PBEsol gives tetragonal ordered MgSn0.5Ge0.5P2 (I-4) an average ε_∞ of 9.556, an average linear thermal expansion coefficient at 300 K of 3.283 ×10⁻⁶ K⁻¹, a thermodynamic Grüneisen parameter γ_th at 300 K of 0.407, a heat capacity C_p at 300 K of 88.12 J/(mol K), a S_298.15 of 110.52 J/(mol K) and a long-wavelength refractive index n_∞ averaged over polarisation directions of 3.091.
PBEsol gives tetragonal SnPbTi2O6 (I4mm) an average ε_∞ of 6.925, a heat capacity C_p at 300 K of 202.5 J/(mol K), a S_298.15 of 241.8 J/(mol K) and a long-wavelength refractive index n_∞ averaged over polarisation directions of 2.632.
PBEsol gives cubic GaB3N4 (P-43m) an average ε_∞ of 4.994, an average linear thermal expansion coefficient at 300 K of 2.806 ×10⁻⁶ K⁻¹, a thermodynamic Grüneisen parameter γ_th at 300 K of 0.981, a heat capacity C_p at 300 K of 93.44 J/(mol K), a S_298.15 of 54.256 J/(mol K) and a long-wavelength refractive index n_∞ averaged over polarisation directions of 2.235.
PBEsol predicts that tetragonal ScBiV2O8 (I-4m2) has an average ε_∞ of 5.577, an average linear thermal expansion coefficient at 300 K of 5.878 ×10⁻⁶ K⁻¹, an α_⊥c(300 K) of 2.105 ×10⁻⁶ K⁻¹, a c-axis coefficient of thermal expansion (CTE) at 300 K of 13.43 ×10⁻⁶ K⁻¹, a thermodynamic Grüneisen parameter γ_th at 300 K of 0.961 and a heat capacity C_p at 300 K of 229.3 J/(mol K).
PBEsol gives monoclinic SrCd2C3N6 (C2/m) an average ε_∞ of 4.127, an average linear thermal expansion coefficient at 300 K of 9.948 ×10⁻⁶ K⁻¹, a thermodynamic Grüneisen parameter γ_th at 300 K of 1.114, a heat capacity C_p at 300 K of 212.4 J/(mol K), a S_298.15 of 258.4 J/(mol K) and a long-wavelength refractive index n_∞ averaged over polarisation directions of 2.031.
PBEsol predicts that Mg2SnSiO6 (R3) has an average ε_∞ of 3.581, an average linear thermal expansion coefficient at 300 K of 7.402 ×10⁻⁶ K⁻¹, a thermodynamic Grüneisen parameter γ_th at 300 K of 1.251, a heat capacity C_p at 300 K of 177.1 J/(mol K), a S_298.15 of 139.1 J/(mol K) and a long-wavelength refractive index n_∞ averaged over polarisation directions of 1.892.